Computed values

1. K3NaSr3Mn12Ga4As14Te2 (P-3m1, No. 164): r2SCAN density 4.52 g/cm³, cohesive energy 3.35 eV/atom
2. InN0.979As0.021 (P63mc, No. 186), statistically disordered mixed crystal: r2SCAN mean nearest neighbour distances (In–N) 2.17 Å, mean nearest neighbour distances (In–As) 2.50 Å
3. Rb2PaNp2Se6 (C2/m, No. 12): r2SCAN+rVV10 nearest neighbours (Pa–Se) 2.87 Å, nearest neighbours (Np–Se) 2.95 Å, nearest neighbours (Rb–Se) 3.44 Å
4. Ba3CaZn2 (P4mm, No. 99), (101) surface plane, terminated by Zn over Zn and Ba: r2SCAN work function 3.15 eV
5. Zr2SeS3 (Pmn21, No. 31): r2SCAN+rVV10 rms displacement along one axis at 298 K (Zr) 0.100 Å, rms displacement along one axis at 298 K (Se) 0.092 Å, rms displacement along one axis at 298 K (S) 0.092 Å
6. glassy Ga2O3, W incorporated on the Ga site, site-to-site average: HSE06 (remark: this method missed its lab check; a learned potential made the glass; only 1 of 6 sites gave a value) vertical level above valence band (charge +2 to +1) 4.00 eV, vertical level below conduction band (charge +2 to +1) -0.30 eV
7. Ba2CaIn2As4 (C2/m): r2SCAN+rVV10 isochoric specific heat at 298 K 0.257 J/(g K)
8. Cs2Ag2Cd (R-3m, No. 166): r2SCAN+rVV10 net moment 0.06 μB/atom
9. RbCaRhCl6 (P312): r2SCAN+rVV10 electron mass (in the ab plane) 10 m_e, electron mass (along c) 5.9 m_e
10. Ba3Pd (Pnma): r2SCAN cohesive energy 2.86 eV/atom, density 4.65 g/cm³
11. PdRhIn2 (Fm-3m): PBEsol lowest optical phonon at the zone centre (negative if imaginary) 105.3 cm⁻¹
12. YRh3Cu2 (P6/mmm, No. 191): r2SCAN bulk modulus 167 GPa
13. Ag3BiSe4 (P-43m, No. 215): SevenNet-l3i5 (machine-learned potential) lowest optical phonon at the zone centre (negative if imaginary) 12.74 cm⁻¹
14. BaCu3Rh4O12 (Im-3): r2SCAN net moment 0.05 μB/atom
15. ThPtAl (P-62m, No. 189): anisotropic Eliashberg theory in r2SCAN superconducting temperature by anisotropic Eliashberg theory in r2SCAN 0.0 K
16. FrCuO2 (Cmcm, No. 63): TM calculated band gap 1.20 eV
17. ScTaO4 (scandium tantalate) (P21/c, No. 14), hole-type charge carriers: HSE06 with spin–orbit coupling Seebeck coefficient at 300 K (doping 1e+18 per cm³) 598 μV/K, Seebeck coefficient at 300 K (doping 1e+19 per cm³) 400 μV/K, Seebeck coefficient at 300 K (doping 1e+20 per cm³) 209 μV/K, Seebeck coefficient at 300 K (doping 1e+21 per cm³) 64 μV/K
18. rutile (titania), Mg–Mg complex (Mg_{Ti}–Mg_{Ti}): HSE06 (remark: sensitive to the host's soft mode; Mg_Ti–Mg_Ti(-4) may not be converged; shallow levels aren't counted) lowest stable charge -4 e
19. Ba2AsN2 (C2/m): HSE06 sizes of the largest moments within atomic spheres (N) 0.14 μB
20. LaInSnGe (Pmmm, No. 47): r2SCAN field gradient Vzz (La) 4.30 ×10²¹ V/m², field gradient's asymmetry (La) 0.23, quadrupole coupling size (La) 21.4 MHz, highest NQR line (La) 4.57 MHz, field gradient Vzz (In) 7.89 ×10²¹ V/m², field gradient's asymmetry (In) 0.47
21. Cu2HgTiSSe3 (Cm, No. 8): r2SCAN lowest optical phonon at the zone centre (negative if imaginary) 34.65 cm⁻¹
22. HfRhAs (Pnma, No. 62), (010) surface plane, 7.8 Å thick layer: HSE12s calculated band gap 0.00 eV
23. MnCr2SnO6 (R3, No. 146), 600 K: r2SCAN+U median free path (heat carriers) 47 nm, median speed (heat carriers) 3.7 km/s, median lifetime (heat carriers) 10 ps
24. RbLiCN2 (P2/c, No. 13): r2SCAN shifted to the HSE06 gap refractive index at long wavelengths 1.77, electronic permittivity 3.12, refractive index at 589 nm 1.80, birefringence at long wavelengths 0.283, birefringence at 589 nm 0.308, Abbe number 32
25. NaCd4As3 (R-3m, No. 166): r2SCAN field gradient Vzz (Na) 0.01 ×10²¹ V/m²
26. BaAgVS4 (P21/m, No. 11): r2SCAN r2SCAN gap without the coupling 1.13 eV
27. 2H-MoTe2 (P63/mmc): HSE06, on the structure from r2SCAN+D4 electronic permittivity in HSE06 14.75; vs experimental value: electronic permittivity 20.3 (2H, in the basal plane, infrared reflectivity)
28. GaAsO4 (gallium orthoarsenate) (C2221, No. 20): r2SCAN largest longitudinal e 0.17 C/m², largest longitudinal d 2.4 pC/N, largest shear d 5.7 pC/N, size of hydrostatic d 0.0 pC/N, largest longitudinal g 50.5 mV m/N, largest thickness coupling k2 1.2 %
29. SrRh6GeSb3 (P-6m2): r2SCAN reflectance (450 nm) 53 %, reflectance (550 nm) 52 %, reflectance (633 nm) 50 %, reflectance (650 nm) 51 %
30. Ba8AgAu2 (C2/m, No. 12): r2SCAN net spin moment (with spin-orbit coupling) 0.31 μB per formula unit
31. Zr8MnGa2 (Immm, No. 71): r2SCAN net moment 0.00 μB/atom
32. KInS2 (C2/c, No. 15), geometry optimized at the r²SCAN+rVV10 level: mBJ calculated band gap 3.49 eV